Computed values

Compound & Symmetry & Functional & Remark & Result \\
\hline
trigonal Mo4W3Nb2 & #164 & r2SCAN+SOC & - & unit-cell volume 145.5 Å³; number of atoms in the cell 9 \\
trigonal tin monophosphide & #164 & PET-OMAD-S (machine-learned potential) & - & unit-cell volume (4 atoms) 98.74 Å³ \\
HgPbF6 & R-3 & PET-MAD-S 1.6 (machine-learned potential) & - & unit-cell volume (hexagonal axes) 387.4 Å³; number of atoms in the cell 24 \\
orthorhombic AlLi2 & #63 & r²SCAN & - & unit-cell volume 201.9 Å³; number of formula units Z 4 \\
LaIr2B2C & I4/mmm & PBEsol & - & unit-cell volume (Z = 2) 154.7 Å³ \\
orthorhombic Mn3Ba4O10 & #64 & r2SCAN+U & - & unit-cell volume (Z = 4) 955.4 Å³ \\
tetragonal CaKAs & #129 & r²SCAN & - & unit-cell volume 199.9 Å³; number of atoms in the cell 6; volume per atom 33.32 Å³ \\
LuCoC2 & Amm2 & PBEsol & - & unit-cell volume 88.37 Å³; number of formula units Z 2 \\
naquite (iron monosilicide) & - & r²SCAN & - & unit-cell volume 85.45 Å³; number of formula units Z 4 \\
cubic Sn7HgPt4 & #215 & r²SCAN & - & unit-cell volume 269.9 Å³; number of atoms in the cell 12; volume per atom 22.49 Å³ \\
tetragonal MoWS6 & #123 & PBEsol & - & unit-cell volume (8 atoms) 199.1 Å³ \\
tetragonal silver(I) metaphosphate & #119 & PBE & - & unit-cell volume (40 atoms) 1149 Å³ \\
monoclinic Sn3Sr2O8 & #12 & rigid-ion Morse (force field) & - & unit-cell volume (Z = 2) 394.7 Å³ \\
rhombohedral TaCuBr3Cl3 & #146 & r2SCAN+D4 & - & unit-cell volume (hexagonal axes) 667.9 Å³; number of atoms in the cell 24 \\
NbMn8Co3 & P3m1 & r²SCAN & doubtful & unit-cell volume 159.6 Å³; number of formula units Z 1 \\
cubic NiCoSi & #216 & LDA & - & unit-cell volume 143.7 Å³; number of formula units Z 4; volume per atom 11.98 Å³ \\
CdZnS2 & R3m & PBE & - & unit-cell volume (hexagonal axes) 276.6 Å³; number of formula units Z 3 \\
tetragonal CoFe4 & #139 & PET-OMat-S (machine-learned potential) & - & unit-cell volume (10 atoms) 115.0 Å³ \\
Mg2WCu3 & P4/mmm & PBEsol & - & unit-cell volume 85.39 Å³; number of atoms in the cell 6; volume per atom 14.23 Å³ \\
trigonal tellurium & - & PBE+D3 & - & unit-cell volume 100.1 Å³; number of atoms in the cell 3 \\
tetragonal AlCuV & #107 & r²SCAN & - & unit-cell volume (Z = 2) 78.37 Å³ \\
4H-stannic sulfide & - & revPBE+D3(BJ) & - & unit-cell volume 129.9 Å³; number of atoms in the cell 6 \\
orthorhombic Zn4RhIrCa2 & #38 & r²SCAN & - & unit-cell volume (Z = 2) 302.0 Å³ \\
KCu3S2 & C2/m & PBE0 & - & unit-cell volume (Z = 4) 439.9 Å³ \\